[PBEsol] Zr₃O [No. 191]: bulk elastic modulus = 137 GPa
[r2SCAN] Y₈P₃NS₄ [No. 166]: bulk elastic modulus = 98 GPa
[r2SCAN] Dy₆Mn₂₃ [No. 225]: bulk elastic modulus = 68 GPa
[r2SCAN] TiTaPdPt [No. 99]: bulk elastic modulus = 202 GPa
[r²SCAN+U] Ba₃FeSn₂O₉ [No. 164]: bulk elastic modulus = 149 GPa
[r2SCAN] ScPdAu [No. 107]: bulk elastic modulus = 132 GPa
[r2SCAN] HfRuAl [No. 63]: bulk elastic modulus = 172 GPa